[SevenNet-0 (machine-learned potential)] CuAl2Se3Br (Cm): volume of the conventional unit cell = 352.7 Å³, number of formula units Z = 2, volume per atom = 25.19 Å³
[HSE06+D3(BJ)] Ta3NbC2Se4 (Cm): unit-cell volume = 324.3 Å³, number of formula units Z = 2
[r²SCAN] Dion–Jacobson RbLaNb2O7 (P4/mmm): volume of the conventional unit cell (11 atoms) = 168.5 Å³, volume per atom = 15.32 Å³
[r²SCAN] HgZn5Se2Te4 (P3m1): volume of the unit cell (Z = 1) = 331.9 Å³
[r²SCAN] Li4InSbO6 (C2): cell volume = 240.5 Å³, number of formula units Z = 2
[PET-OMat-S (machine-learned potential)] AgCu2Br3 (I-4m2): volume of the unit cell (12 atoms) = 307.2 Å³
[r²SCAN] Cu2MgSnS4 (I-4): unit cell volume = 327.7 Å³, number of formula units Z = 2, volume per atom = 20.48 Å³
[GGA-PBEsol] Cr3Ge (Fm-3m) (remark: doubtful): cell volume V = 190.7 Å³, number of formula units Z = 4
[r²SCAN] GeSiS4 (I-4): volume of the unit cell = 279.2 Å³, number of formula units Z = 2
[r2SCANh] bismuth trioxide (I213): cell volume (Z = 4) = 471.8 Å³, volume per atom = 23.59 Å³
[rev-vdW-DF2] aluminium tungstate (Pbcn): unit cell volume (68 atoms) = 1061 Å³
[r²SCAN] C49 hafnium disilicide: cell volume V (12 atoms) = 194.3 Å³
[r2SCAN+rVV10] Na4BeAs2 (R-3m): conventional cell volume (hexagonal axes) = 518.9 Å³, number of formula units Z = 3
[r²SCAN] Pd2PtSb (P4/mmm): unit cell volume = 65.44 Å³, number of formula units Z = 1
[SevenNet-0 (machine-learned potential)] Ta7Cr (Cmmm): cell volume = 281.4 Å³, number of formula units Z = 2
[r²SCAN] LiCa2Pd3 (R-3m): cell volume V (hexagonal axes, Z = 3) = 335.0 Å³
[GGA-PBEsol] Ba2ZrTiO6 (P4mm): conventional cell volume = 138.1 Å³, number of formula units Z = 1, volume per atom = 13.81 Å³
[HSE12s] Mg3ZnN (Pm-3m): unit cell volume (Z = 1) = 77.54 Å³, volume per atom = 15.51 Å³
[PET-OMat-S (machine-learned potential)] TaMnNi6 (P4/mmm): volume of the conventional unit cell = 94.64 Å³, number of atoms in the cell = 8
[r²SCAN] RbTaBr6 (R-3m): volume of the conventional unit cell (hexagonal axes) = 838.2 Å³, number of formula units Z = 3, volume per atom = 34.93 Å³
[GGA-PBEsol] ordered RuGe0.25Si0.75 (R3): cell volume V (hexagonal axes) = 316.9 Å³, number of atoms in the cell = 24
[HISS] beta-Mg2P2O7 (C2/m): conventional cell volume (22 atoms) = 232.4 Å³
[LAK] YRhAu2 (P4/mmm): volume of the conventional unit cell = 77.51 Å³, number of atoms in the cell = 4
[GGA-PBEsol] W2Mo4AlGa (Pmmm): cell volume V (8 atoms) = 119.6 Å³
[r2SCAN+rVV10] CaSnTe2 (Cmcm): cell volume V = 516.6 Å³, number of formula units Z = 4
[r²SCAN] Sc3RhPdPtGa3 (P-6): cell volume = 152.6 Å³, number of formula units Z = 1, volume per atom = 16.96 Å³
[r²SCAN] gadolinium ruthenate (Fd-3m): conventional cell volume = 1072 Å³, number of atoms in the cell = 88, volume per atom = 12.18 Å³
[MACE-MPA-0 (machine-learned potential)] RuSbAs (P21/c): unit-cell volume (12 atoms) = 232.2 Å³, volume per atom = 19.35 Å³
[r²SCAN] In2Ga5P4As3 (Cm): conventional cell volume = 637.3 Å³, number of atoms in the cell = 28
[PET-OMAD-S+D3(BJ) (machine-learned potential)] Mg3AsClI2 (Pm): volume of the conventional unit cell = 210.7 Å³, number of atoms in the cell = 7, volume per atom = 30.10 Å³
[r²SCAN] HfCuSi2 (P4/nmm): unit cell volume = 120.4 Å³, number of formula units Z = 2
[MS-PBEl] Ta3NbCr2 (P4/mmm): cell volume V = 93.70 Å³, number of atoms in the cell = 6